Calculations on a film of Sn (100) on RhSi (111) with r²SCAN+rVV10 yield a work of separation of 2.52 J/m², a shortest distance across of 2.63 Å and a contact potential of -0.733 eV.

With r²SCAN+rVV10, we obtain for a film of Cu2ZnGeS4 (110) on KBr (110), fit 2 a work of separation of 0.366 J/m², a shortest distance across of 2.41 Å and an interface dipole of 1.30 eV.

Calculations on a film of AgCd2GaS4 (100) on SiC2N4 (100) with r²SCAN+rVV10 yield a work of separation of 1.29 J/m², a shortest distance across of 1.90 Å and an interface dipole of -1.46 eV.

Calculations on a film of Sr3BiN (110) on Ba2PbO4 (001) with r²SCAN+rVV10 yield a work of separation of 0.91 J/m² and a shortest distance across of 2.27 Å.

Calculations on a film of Mg3Sb2 (0001) on SnS (100) with r²SCAN+rVV10 yield a work of separation of 0.62 J/m², a shortest distance across of 2.60 Å and an interface dipole of -0.24 eV.

Calculations on a film of ScSe (100) on Co2MnSi (211), fit 2 with r²SCAN+rVV10 yield a work of separation of 2.41 J/m², a shortest distance across of 2.41 Å and a contact potential of -1.25 eV.

With r²SCAN+rVV10, we obtain for a film of CoSn (0001) on YRh2 (111) a work of separation of 3.73 J/m², a shortest distance across of 2.47 Å and a contact potential of 1.37 eV.

Calculations on a film of ScSe (100) on ScSi (001) with r²SCAN+rVV10 yield a work of separation of 1.41 J/m², a shortest distance across of 2.65 Å and a contact potential of -0.71 eV.

With r²SCAN+rVV10, we obtain for a film of PdCoO2 (01-12) on cubic GaN (110) (remark: this method failed a lab check: work of separation) a work of separation of 1.69 J/m².

With r²SCAN+rVV10, we obtain for a film of Ca3SnO (100) on PbSe (100) a work of separation of 0.83 J/m² and a shortest distance across of 2.42 Å.

With r²SCAN+rVV10, we obtain for the Ag (111)/Mo-terminated Mo3Si (110) interface a work of separation of 2.85 J/m², a work of adhesion (at most twice the metal's surface energy) of 2.48 J/m², a contact angle of 0 degrees and a spacing of 2.01 Å.

Calculations on a film of MgF2 (100) on Mg3NF3 (100) with r²SCAN+rVV10 yield a work of separation of 0.847 J/m², a shortest distance across of 1.95 Å and an interface dipole of 1.92 eV.

With r²SCAN+rVV10, we obtain for R3m InSe(0001) on Fm-3m Na2S(111) a work of separation of 0.219 J/m², a shortest distance across of 3.14 Å and an interface dipole of 0.428 eV.

With r²SCAN+rVV10, we obtain for Immm Ti3B4(001) on Fm-3m NiSi2(110) a work of separation of 3.19 J/m², a shortest distance across of 2.08 Å and a contact potential of -1.03 eV.

Calculations on R32 Ni3Se2(01-12) on Pm-3n W(110) with r²SCAN+rVV10 yield a work of separation of 3.93 J/m², a shortest distance across of 2.44 Å and a contact potential of 0.761 eV.

With r²SCAN+rVV10, we obtain for a film of ZrH2 (101) on InGa3N4 (010) [wurtzite (11-20)] (remark: this method failed a lab check: work of separation) a work of separation of 1.94 J/m².